DFT-r2SCAN run on Ga2AlN2As in Cm finished: unit cell volume (12 atoms) = 169.6 Å³, volume per atom = 14.13 Å³
DFT-r2SCAN run on CaMnBeP2 in P2_1/m finished: unit cell volume (10 atoms) = 177.7 Å³
DFT-PBEsol run on Ta5Rh4Pt in P4/mmm finished: unit cell volume (Z = 1) = 154.8 Å³
DFT-r2SCAN run on CrAs2 in Pnnm (remark: not the ground state) finished: unit cell volume = 110.2 Å³, number of formula units Z = 2
r²SCAN-L run on LuZr3In2 in P-3m1 finished: unit cell volume (Z = 1) = 139.7 Å³, volume per atom = 23.28 Å³
DFT-PBEsol run on WAg12 in Im-3 finished: unit cell volume (Z = 2) = 447.2 Å³
SevenNet-0 (machine-learned potential) run on TaTiCo3Ru3 in Pm finished: unit cell volume = 106.3 Å³, number of atoms in the cell = 8
DFT-PBEsol run on RuRhNiCo in Cmm2 finished: unit cell volume = 99.06 Å³, number of atoms in the cell = 8